Simulation summary

Crystal, Space group, Functional, Remark, Energy of formation [eV per atom]
CoS4Sc2, "Fd-3m, no. 227", r2SCAN, -, -1.7
BaCu2Pt3, "P6/mmm, no. 191", MACE-MPA-0 (machine-learned potential), -, -0.5
Ca5In4Sn, "P4/mmm, no. 123", r2SCAN, -, -0.6
GaInSe2, "Imm2, no. 44", r2SCAN-L, doubtful: it includes the strain energy of another functional's geometry, -0.6
Co5Ti, "Cmmm, no. 65", PBEsol, -, -0.2
B3Co4Ni3, "P63mc, no. 186", r2SCAN, -, -0.1
Ga2MgRh4V, "P4/mmm, no. 123", r2SCAN, -, -0.7
AtInTe, "P21/c, no. 14", r2SCAN+rVV10, -, -0.4
NaMgBi, F-43m, r2SCAN, -, -0.5
Cs2Tl3Bi, C2/c, r2SCAN, -, -0.3
HfMnRu2, "Fm-3m, no. 225", r2SCAN, -, -0.4
ScHf7Zr2, Cmmm, r2SCAN, -, 0.1
AgAl8Ir2Ni2Pt3, "Amm2, no. 38", SCAN+rVV10, doubtful: it includes the strain energy of another functional's geometry, -0.9
Rb2K3O3, Cm, r2SCAN+rVV10, -, -1.1
In2Mg5Sr, "Immm, no. 71", r2SCAN, -, -0.2
Gd3InS6, "Pnnm, no. 58", r2SCAN, -, -2.0
V2Ir3Pt3, Pm, r2SCAN, -, -0.5
AgBiRb2Se4, "Fddd, no. 70", r2SCAN+rVV10, -, -0.6
CuP2Zr, "P4/nmm, no. 129", r2SCAN, -, -0.9
Ti4CoSn, P4/mcc, r2SCAN+rVV10, -, -0.2
Sc2Hf4Ta3, P63/mcm, PBEsol, -, 0.1
CS2Sc4, "R-3m, no. 166", r2SCAN+rVV10, -, -1.5
ScCu2O4, I41/a, r2SCAN, -, -1.8
Hf3Se8Zr, "P-3m1, no. 164", r2SCAN+rVV10, -, -1.6